Computed values

With r²SCAN, we obtain for Zn₄BeS₅ (I4̄m2) a magnetic moment of 0.00 μB/formula unit.
With r2SCAN+rVV10, we obtain for Mg₃CrGa₁₂As₁₆ (I4̄3m) a magnetic moment of 0.00 μB/formula unit.
With r2SCAN+rVV10, we obtain for La₃YSb₄Te₄ (Pm) a magnetic moment of 0.00 μB/formula unit.
With rev-vdW-DF2, we obtain for Co₄CuGa₉Ge₂ (P2) a magnetic moment of 0.00 μB/formula unit.
With HSE, we obtain for LaMn₁₂ (I4/mmm) (remark: another spin order may be lower) a magnetic moment of 47.22 μB/formula unit.
With r²SCAN, we obtain for Mg₂GaSbO₆ (R3) a magnetic moment of 0.00 μB/formula unit.
With GGA-PBE, we obtain for ThCrSi (P4/nmm) a magnetic moment of 0.00 μB/formula unit.
Calculations on Ga₃₂Al₁₅AsO₇₂ (P3) with r²SCAN yield a magnetic moment of 0.00 μB/formula unit.
Calculations on Ca₂MnB₆O₁₂ (R3̄) with r²SCAN (remark: another spin order may be lower) yield a magnetic moment of 5.00 μB/formula unit.
Calculations on HfMn₃Co₄ (Im3̄m) with r²SCAN yield a magnetic moment of 13.45 μB/formula unit.
With r²SCAN, we obtain for LaIrGa (Pnma) a magnetic moment of 0.00 μB/formula unit.
Calculations on Co3PtN (Pm-3m) with GGA-PBEsol yield a magnetic moment of 4.90 μB/formula unit.